[r²SCAN] D019 Ti3Ga (space group P63/mmc): magnetic moment = 0.00 μB per formula unit
[r²SCAN] TiCs2F6 (space group Fm-3m, cubic): magnetic moment = 0.00 μB per formula unit
[HSE06] NaZrAsS (space group R3m): magnetic moment = 0.00 μB per formula unit
[r²SCAN] RhSrBa2Se6 (space group Fm-3m, cubic) (remark: another spin order may be lower): magnetic moment = 1.92 μB per formula unit
[r²SCAN] Nb5TiC5 (space group Cm, monoclinic): magnetic moment = 0.00 μB per formula unit
[rev-vdW-DF2] Cr2K3P3S12 (space group P2_1/c, monoclinic) (remark: it relaxed far from the starting structure; in its own antiferromagnetic order): magnetic moment = 0.00 μB per formula unit
[PBEsol] Pt4IrCo (space group Cmmm, orthorhombic) (remark: another spin order may be lower): magnetic moment = 3.08 μB per formula unit
[r²SCAN] perovskite RuPbO3 (space group Pnma, orthorhombic): magnetic moment = 2.0 μB per formula unit
[HSE12s] Rh2PrSi2 (space group I4/mmm, tetragonal) (remark: other calculations of this phase find no net moment): magnetic moment = 2.15 μB per formula unit
[r2SCAN+rVV10] double perovskite MgPb2TeO6 (space group R-3, rhombohedral): magnetic moment = 0.00 μB per formula unit
[r2SCAN+rVV10] rock-salt LuSe: magnetic moment = 0.00 μB per formula unit
[PBEsol] GaCoRuV (space group P4mm, tetragonal) (remark: another spin order may be lower): magnetic moment = 0.98 μB per formula unit
[SCAN] Ti2Co4InAl (space group P4/mmm) (remark: doubtful; another spin order may be lower): magnetic moment = 2.02 μB per formula unit
[r2SCAN+rVV10] AuPdRbS2 (space group C2/m, monoclinic): magnetic moment = 0.00 μB per formula unit
[r²SCAN] cubic SnCsCl3 (space group Pm-3m, cubic): magnetic moment = 0.00 μB per formula unit
[LDA] Zn3FeY4 (space group P4/mmm, tetragonal) (remark: another spin order may be lower): magnetic moment = 0.75 μB per formula unit